When Ge₇Si (P4̄3m) is calculated with GGA-PBEsol, the unit-cell volume is 180.5 Å³ and the number of atoms in the cell is 8.
When Zr3Co3Zn (Cmcm) is calculated with r²SCAN, the unit cell volume (Z = 4) is 441.6 Å³.
When GdLuO₃ (Pnma) is calculated with r²SCAN, the unit cell volume is 274.8 Å³ and the number of atoms in the cell is 20.
We ran r2SCAN+rVV10 on Fe₂RuPdP₄ (P1̄) and found that its cell volume V (32 atoms) is 401.6 Å³.
When Ta₂NiS₄ (P3̄m1) is calculated with r2SCAN+rVV10, the cell volume V (Z = 1) is 115.6 Å³.
We ran vdW-DF2 on CdHgTe₂ (R3m) and found that its unit-cell volume (hexagonal axes) is 976.5 Å³, its number of atoms in the cell is 24 and its volume per atom is 40.69 Å³.
When Ti₅Cu₃ (P4/mmm) is calculated with rev-vdW-DF2, the conventional cell volume (8 atoms) is 119.1 Å³ and the volume per atom is 14.89 Å³.
We ran EAM (force field) on Fe₉Co₂Pd (P4/mmm) and found that its unit-cell volume (12 atoms) is 141.5 Å³.
We ran GGA-PBEsol on Ti₂Nb₂WRu₃ (P4/mmm) and found that its unit-cell volume is 121.3 Å³ and its number of atoms in the cell is 8.
When MgAl₂S₄ (R3̄m) is calculated with rev-vdW-DF2, the volume of the conventional unit cell (hexagonal axes, Z = 3) is 434.7 Å³.
When GaScN₂ (P3m1) is calculated with GGA-PBEsol, the cell volume V is 51.15 Å³ and the number of formula units Z is 1.
We ran PET-OMat-S (machine-learned potential) on Ga₅AlP₄Sb₂ (Pmm2) and found that its volume of the conventional unit cell is 283.5 Å³ and its number of formula units Z is 1.
When Ca2Pt3Al9 (Cmcm) is calculated with r²SCAN, the unit cell volume is 948.1 Å³, the number of formula units Z is 4 and the volume per atom is 16.93 Å³.
When cubic NbC is calculated with r2SCAN+rVV10, the unit-cell volume is 89.63 Å³ and the number of atoms in the cell is 8.
We ran TM on Nb₂Ta (C2/m) and found that its cell volume V is 107.0 Å³ and its number of formula units Z is 2.
We ran GGA-PBE on NiAs-type TiSe and found that its volume of the unit cell is 69.01 Å³ and its number of formula units Z is 2.
When As₂Te₆Cl₄ (C2) is calculated with r2SCAN+D4, the unit cell volume is 843.1 Å³ and the number of formula units Z is 2.
When CuPt-ordered Ga₂PAs (R3m) is calculated with GGA-PBE, the volume of the conventional unit cell (hexagonal axes, 12 atoms) is 266.9 Å³ and the volume per atom is 22.24 Å³.
We ran r²SCAN on PdPt₆Al (P4/mmm) and found that its volume of the conventional unit cell (8 atoms) is 119.5 Å³.
When CoMn2HF5 (P2/m) is calculated with r2SCAN+U, the cell volume is 220.0 Å³ and the number of atoms in the cell is 18.
When La₂AlRhS₆ (P2₁/c) is calculated with GGA-PBE, the unit cell volume (Z = 2) is 411.0 Å³.
When Si₅C₄ (P4̄m2) is calculated with r²SCAN, the unit cell volume is 415.8 Å³ and the number of atoms in the cell is 36.
We ran EAM (force field) on Pt₄AgTiCu₄ (Pmmm) (remark: doubtful: it relaxed to a cell whose proportions differ from the given one's by over 8%) and found that its unit-cell volume is 138.2 Å³, its number of formula units Z is 1 and its volume per atom is 13.82 Å³.
When TaRhPtCu (F-43m) is calculated with AM05, the unit cell volume (16 atoms) is 230.4 Å³.